Calculated properties

r²SCAN gives Sr6PdPt (No. 148) (remark: metallic, and in good metals electrons carry most of the heat) a K/μ of 1.78, a v_l of 2.92 km/s, a transverse speed of sound of 1.65 km/s, a Debye velocity of 1.84 km/s, a Debye temperature of 156 K and a lower limit of lattice thermal conductivity of 0.28 W m-1 K-1. LDA predicts that stannite Cu2CdSnS4 (No. 121) (at 3 GPa) has a frequency of the lowest Γ-point optical mode (negative values denote imaginary frequencies) of 56.26 cm-1. r2SCAN+rVV10 gives C6H10Ag2I2N2S2 (No. 2) an elastic constant C44 of 7.7 GPa, an elastic constant C55 of 8.0 GPa, an elastic constant C66 of 7.4 GPa, an elastic constant C14 of 0.9 GPa, an elastic constant C15 of 0.5 GPa and an elastic constant C16 of -3.0 GPa. HSE06 predicts that LaAmI4 (No. 15) has a theoretical band gap of 0.55 eV. r2SCAN+D3(BJ) gives GeSiC2 (No. 187) (at 3 GPa) a volume per atom of 13.8 A^3/atom. r2SCAN+rVV10 predicts that Cd(0001)/tetragonal zirconia-structured HfO2(001) (remark: this method failed a lab check: a work of adhesion's change between two substrates) has a work of separation W_sep of 0.490 J/m2, a work of adhesion (limited to the metal's work of cohesion) of 0.490 J/m2 and an equilibrium contact angle of 86.2 degrees. r2SCAN+rVV10 predicts that CsRb2KI4 (P2/m) has a 5p orbital population per I atom (occupied states) of 5.8 and a centroid of the occupied I 5p PDOS (E_VBM = 0) of -0.46 eV. r2SCAN+U gives CoSi(BO3)2 (No. 148) a theoretical band gap of 3.79 eV. r2SCAN with HSE06 band edges gives a platinum vacancy (V(Pt)) in Ti2Pt2SnSi (No. 6) (site 1a at 0.5 0 0.75, in the growth that favours it most) (remark: further charges may be stable) a defect formation energy with E_F halfway between the VBM and CBM of 1.77 eV. r2SCAN+U gives a Ca4NiO6(01-12) slab (No. 167) (terminated by a half-occupied layer of Ca, with O beneath, from the bulk band edges) a surface IP of 2.93 eV. r2SCAN+rVV10 gives Mg2InBi (No. 11) a mean imaginary part of the interband dielectric function from 800 to 2500 nm of 39. PET-OMat-S (machine-learned potential) predicts that La3FeIn (No. 99) has a frequency of the lowest Γ-point optical mode (negative values denote imaginary frequencies) of -25.92 cm-1.